{"formula": "HfTi₂B₄ (hafnium titanium boride)", "sg": "Immm", "xc": "r²SCAN", "stiffness coefficient c44 [GPa]": 215, "stiffness coefficient c55 [GPa]": 224, "stiffness coefficient c66 [GPa]": 257}
{"formula": "CaTi2O5", "sg": "Cmcm", "xc": "r²SCAN", "remark": "elastically unstable", "stiffness coefficient c44 [GPa]": 43.3, "stiffness coefficient c55 [GPa]": 71.3, "stiffness coefficient c66 [GPa]": -16.5}
{"formula": "Sc-Mg-Zr compound Sc₄Mg₅Zr", "sg": "P4/mmm", "xc": "r²SCAN", "stiffness coefficient c11 [GPa]": 70.6, "stiffness coefficient c12 [GPa]": 49.0, "stiffness coefficient c13 [GPa]": 48.8, "stiffness coefficient c33 [GPa]": 67.5, "stiffness coefficient c44 [GPa]": 63.6, "stiffness coefficient c66 [GPa]": 57.2}
{"formula": "Mg3FeSi2O8", "sg": "Pmc21", "xc": "r2SCAN+U", "stiffness coefficient c44 [GPa]": 75.1, "stiffness coefficient c55 [GPa]": 52.4, "stiffness coefficient c66 [GPa]": 75.9}